Computed values

r2SCAN predicts that orthorhombic TiV14W [Cmmm, orthorhombic] has a Ti local moment of 0.36 Bohr magnetons and a W local moment of -0.12 Bohr magnetons.
PET-OMat-S (machine-learned potential) gives InAlNSb [P3m1] a bulk modulus K of 65 GPa.
r2SCAN+rVV10 shifted to the HSE06 gap predicts that rhombohedral C15H24Cl2FeN24O8 [R3, rhombohedral] has a direct-transition absorption onset at α = 1 × 10⁴ cm⁻¹ of 4.27 eV, a theoretical absorption onset relative to the band gap of 0.00 eV, a direct-transition absorption onset at α = 10 × 10⁴ cm⁻¹ of 4.31 eV, a coefficient of direct absorption for 589 nm light of 0.00 per μm and a η_max of an ideal 0.5 μm thick solar cell (direct transitions only) of 0.0 %.
r2SCAN gives monoclinic CaNi3As2 [C2/m, monoclinic] a cell volume per atom of 14.8 Å^3/atom.